Simulation summary

| Crystal | Space group | Functional | Remark | Result |
|---|---|---|---|---|
| VCrC | P3m1 | DFT-r2SCAN | - | cell volume (3 atoms) 30.78 Å³ |
| NbP | P-6m2 | DFT-PBEsol | - | unit cell volume 31.14 Å³; number of formula units Z 1; volume per atom 15.57 Å³ |
| Na4SrTe2F2 | #123 | r²SCAN+D3(BJ) | - | volume of the conventional unit cell (9 atoms) 274.2 Å³; volume per atom 30.47 Å³ |
| Ge3SSe3Te2 | #156 | r²SCAN+D3(BJ) | - | volume of the unit cell 215.1 Å³; number of atoms in the cell 9 |
| TaPt2 | Cmcm | DFT-PBEsol | - | unit cell volume (12 atoms) 190.2 Å³ |
| Ag3O2 | R-3m | DFT-r2SCAN | - | unit-cell volume (hexagonal axes) 248.1 Å³; number of formula units Z 3 |
| ZrAuAl2 | #63 | DFT-r2SCAN | - | cell volume V (16 atoms) 284.1 Å³ |
| NiWO4 | P2/c | MS2 | - | volume of the unit cell (12 atoms) 126.6 Å³ |
| Sc3Pd4Zn2 | #12 | DFT-r2SCAN | - | cell volume V (18 atoms) 302.8 Å³; volume per atom 16.82 Å³ |
| PdPtSi2 | Pmc21 | r²SCAN+rVV10 | - | volume of the conventional unit cell (8 atoms) 118.4 Å³; volume per atom 14.80 Å³ |
| CeS | Fm-3m | PBE+D3 | - | volume of the conventional unit cell 177.3 Å³; number of formula units Z 4; volume per atom 22.16 Å³ |
| In3Cu5O4 | #12 | PBE+D4 | - | cell volume V 402.5 Å³; number of atoms in the cell 24 |
| K2YBiSeS3 | #6 | PET-OMat-S (machine-learned potential) | - | conventional cell volume 223.1 Å³; number of formula units Z 1; volume per atom 27.89 Å³ |
| WRuAl2 | Amm2 | r²SCAN+SOC | - | volume of the unit cell (16 atoms) 231.9 Å³ |
| NaLi5O6 | R32 | MACE-MPA-0+D3(BJ) (machine-learned potential) | - | unit cell volume (hexagonal axes, Z = 3) 337.0 Å³ |
| ScZrN2 | #123 | DFT-PBEsol | - | cell volume 45.89 Å³; number of atoms in the cell 4 |
| V2RuC | #166 | DFT-r2SCAN | - | unit cell volume (hexagonal axes) 135.6 Å³; number of formula units Z 3 |
| K2PdCl3Br | #38 | DFT-PBEsol | - | volume of the unit cell 413.9 Å³; number of atoms in the cell 14; volume per atom 29.57 Å³ |
| BaNi2Ge2O7 | I4/mmm | DFT-HSE06 | not the ground state | volume of the conventional unit cell (Z = 2) 256.1 Å³ |
| Zr6As2O | #12 | DFT-r2SCAN | - | unit-cell volume (18 atoms) 333.4 Å³; volume per atom 18.52 Å³ |
| Zn47Cr15Zr2N64 | Cm | DFT-r2SCAN | - | unit cell volume (256 atoms) 2926 Å³ |
| Cs3Fe4(PO4)4 | #1 | DFT-r2SCAN | - | unit cell volume 466.8 Å³; number of atoms in the cell 27; volume per atom 17.29 Å³ |
| BaZn4Si3 | #123 | r²SCAN+rVV10 | - | unit cell volume (8 atoms) 149.6 Å³ |
| TaVMoIr | #216 | DFT (LDA) | - | unit cell volume 233.3 Å³; number of atoms in the cell 16 |